DFT results

## CdSnS₂ [R3̄m]
vdW-DF-C09 results
cell volume (hexagonal axes, 24 atoms): 531.3 Å³
volume per atom: 22.14 Å³

## NbRhSn [F-43m]
DFT-PBEsol results
cell volume: 230.0 Å³
number of formula units Z: 4

## Al₃As₃Si₃Se₂S [P31m]
PET-OMat-S+D3(BJ) (machine-learned potential) results
cell volume (12 atoms): 273.2 Å³

## Lu₂TaNbO₈ [P2]
DFT-r2SCAN results
cell volume: 141.8 Å³
number of formula units Z: 1

## PtOCl₃ [P2/c]
r2SCAN+rVV10 results
cell volume: 472.2 Å³
number of formula units Z: 4

## Sc3Co2Pd [P4/mmm]
r2SCAN+rVV10 results
cell volume: 96.89 Å³
number of formula units Z: 1

## Sn₄GeSi₃ [R3m]
BEEF-vdW results
cell volume (hexagonal axes): 693.2 Å³
number of formula units Z: 3
volume per atom: 28.89 Å³

## Ag₆ZnSi [P6̄m2]
DFT-r2SCAN results
cell volume (8 atoms): 132.2 Å³

## Na [Im-3m]
MS2 results
cell volume: 73.82 Å³
number of atoms in the cell: 2
volume per atom: 36.91 Å³

## NbFe₃Ga₂ [P3̄m1]
DFT-PBEsol results
cell volume (12 atoms): 146.7 Å³

## BaPtIn₃ [I4mm]
PET-OMat-S (machine-learned potential) results
cell volume (Z = 2): 279.2 Å³

## SrN₃F [P2₁/m]
vdW-DF-cx results
cell volume (10 atoms): 137.8 Å³
volume per atom: 13.78 Å³

## Nb₃Fe₂Ni [I4/mmm]
DFT-r2SCAN results
remark: doubtful
cell volume: 351.1 Å³
number of formula units Z: 4

## L12 Fe₃Pt [Pm3̄m]
TM results
cell volume (Z = 1): 50.45 Å³
volume per atom: 12.61 Å³

## β-cristobalite SiO2 [I-42d]
MACE-MPA-0 (machine-learned potential) results
cell volume (Z = 4): 189.6 Å³
volume per atom: 15.80 Å³

## TiAl₂Ge [I4/mmm]
DFT-r2SCAN results
cell volume: 123.8 Å³
number of formula units Z: 2